At the DFT-PBE level, Si₂Sb₂O [I4/mmm, No. 139] shows a conventional cell volume of 273.8 Å³ and a number of atoms in the cell of 10.
At the GFN1-xTB (tight binding) level, PbBi₂Te₂Se₂ [P2/m, No. 10] shows a conventional cell volume (14 atoms) of 390.8 Å³.
At the DFT-r2SCAN level, Y₂GaSn [P2₁/m, No. 11] shows a conventional cell volume of 205.5 Å³ and a number of atoms in the cell of 8.
At the DFT-r2SCAN level, HoPaO₄ [P4₂/mmc, No. 131] shows a conventional cell volume (Z = 4) of 305.3 Å³ and a volume per atom of 12.72 Å³.
At the MACE-MPA-0 (machine-learned potential) level, La₂CdZnSbPO₂ [I2₁2₁2₁, No. 24] shows a conventional cell volume (32 atoms) of 664.7 Å³ and a volume per atom of 20.77 Å³.
At the HISS level, Ti₂HfIn [Cmmm, No. 65] shows a conventional cell volume of 155.2 Å³ and a number of formula units Z of 2.
At the mBEEF level, TaNi₇ [Fm3̄m, No. 225] shows a conventional cell volume of 357.2 Å³ and a number of formula units Z of 4.
According to SevenNet-l3i5 (machine-learned potential), ZrGe2S2O4 [P1] has a conventional cell volume (Z = 1) of 165.8 Å³.
According to DFT-HSE06, LaPtSn [P-6m2] has a conventional cell volume of 74.58 Å³ and a number of atoms in the cell of 3.
At the PET-OMat-S+D3(BJ) (machine-learned potential) level, C₇H₆Cl₄N₂O₂ [Cc, No. 9] shows a conventional cell volume (Z = 4) of 1109 Å³.
According to DFT-PBEsol, Hf₄WSi₅ [R3̄m, No. 166] has a conventional cell volume (hexagonal axes, Z = 3) of 537.0 Å³ and a volume per atom of 17.90 Å³.
According to DFT-r2SCAN, Ni5P [C2/m] has a conventional cell volume (Z = 4) of 251.8 Å³ and a volume per atom of 10.49 Å³.